First-principles data

Task: estimate the DFT-r2SCAN result for Cu2AlBSe4 in I-4.
Answer: conventional cell volume 307.2 Å³ and number of atoms in the cell 16

Task: estimate the r²SCAN+D3(BJ) result for YHOSe in P2_1/m.
Answer: conventional cell volume 132.2 Å³, number of atoms in the cell 8 and volume per atom 16.52 Å³

Q: What does DFT-r2SCAN give for Y2ZnIn in Imm2?
A: The conventional cell volume is 198.2 Å³ and the number of formula units Z is 2.

Task: estimate the DFT-PBEsol result for perovskite-type Sc3BIn.
Answer: conventional cell volume 99.78 Å³, number of atoms in the cell 5 and volume per atom 19.96 Å³

Task: estimate the MACE-MPA-0 (machine-learned potential) result for Mn2RuAuSb2 in P-4m2.
Answer: conventional cell volume (Z = 1) 122.8 Å³

Task: estimate the r²SCAN+rVV10 result for Hg2SnSe4 in P2_12_12_1.
Answer: conventional cell volume (Z = 4) 798.3 Å³

Q: What does DFT-PBEsol give for Ta4WRu in P4/mmm?
A: The conventional cell volume (6 atoms) is 99.15 Å³.

Q: What does PET-MAD-S 1.6 (machine-learned potential) give for Sn3Si5Ge8 in Pmm2?
A: The conventional cell volume (16 atoms) is 383.7 Å³.

Task: estimate the DFT-r2SCAN result for YAgHg2F8 in I-4m2.
Answer: conventional cell volume (Z = 2) 340.6 Å³

Q: What does DFT-r2SCAN give for Zr2Rh5Si3 in Cmc2_1?
A: The conventional cell volume is 597.2 Å³ and the number of atoms in the cell is 40.

Q: What does DFT-r2SCAN give for Li2MnTeSe in P4_2mc?
A: The conventional cell volume (10 atoms) is 234.4 Å³ and the volume per atom is 23.44 Å³.

Task: estimate the r²SCAN+rVV10 result for SbTe2 in P-3m1.
Answer: conventional cell volume 95.43 Å³ and number of atoms in the cell 3